Calculated properties

Task: estimate the DFT-r2SCAN result for monoclinic Cu3Ag3Zn2 in #6.
Answer: electrons per atom (filled shells, Cu 3d) 9.8, band centre from the Fermi level (filled shells, Cu 3d) -2.82 eV, electrons per atom (filled shells, Ag 4d) 9.8, band centre from the Fermi level (filled shells, Ag 4d) -5.36 eV, electrons per atom (filled shells, Zn 3d) 10 and band centre from the Fermi level (filled shells, Zn 3d) -7.70 eV

Q: What does DFT-r2SCAN give for monoclinic Y6BS5 in #12?
A: The electrons per atom (filled shells, Y 4d) is 2.1, the electrons per atom (filled shells, B 2p) is 2.7, the band centre from the Fermi level (filled shells, B 2p) is -1.60 eV, the electrons per atom (filled shells, S 3p) is 4.7 and the band centre from the Fermi level (filled shells, S 3p) is -5.22 eV.

Task: estimate the DFT-r2SCAN result for Sr2PdAgIn4 in Amm2.
Answer: electrons per atom (filled shells, In 5p) 2.4 and band centre from the Fermi level (filled shells, In 5p) -2.40 eV

Task: estimate the DFT-r2SCAN result for trigonal LaBiO2S in #156.
Answer: electrons per atom (filled shells, La 5d) 1.3, band centre from the valence band top (filled shells, La 5d) -2.53 eV, electrons per atom (filled shells, La 4f) 0.2, band centre from the valence band top (filled shells, La 4f) -1.59 eV, electrons per atom (filled shells, Bi 6s) 1.9 and band centre from the valence band top (filled shells, Bi 6s) -8.50 eV

Q: What does r2SCAN+rVV10 give for alpha-Ce(SO4)2·4H2O?
A: The electrons per atom (filled shells, Ce 5d) is 1.4, the band centre from the valence band top (filled shells, Ce 5d) is -4.27 eV, the electrons per atom (filled shells, Ce 4f) is 0.8, the band centre from the valence band top (filled shells, Ce 4f) is -1.70 eV, the electrons per atom (filled shells, H 1s) is 0.4 and the band centre from the valence band top (filled shells, H 1s) is -6.70 eV.

Q: What does r2SCAN+rVV10 give for orthorhombic Cs2PdSeS in #44?
A: The electrons per atom (filled shells, S 3p) is 4.9 and the band centre from the valence band top (filled shells, S 3p) is -2.34 eV.

Task: estimate the r2SCAN+rVV10 result for C14H6Dy2K2O18 in P-1.
Answer: electrons per atom (filled shells, C 2p) 2.3, band centre from the valence band top (filled shells, C 2p) -5.38 eV, electrons per atom (filled shells, O 2p) 4.7 and band centre from the valence band top (filled shells, O 2p) -3.18 eV

Task: estimate the DFT-r2SCAN result for YMnAl4 in Pmma.
Answer: electrons per atom (filled shells, Y 4d) 2.2, band centre from the Fermi level (filled shells, Y 4d) -2.37 eV, electrons per atom (filled shells, Mn 3d) 6.0, band centre from the Fermi level (filled shells, Mn 3d) -2.10 eV, electrons per atom (filled shells, Al 3p) 2.2 and band centre from the Fermi level (filled shells, Al 3p) -3.45 eV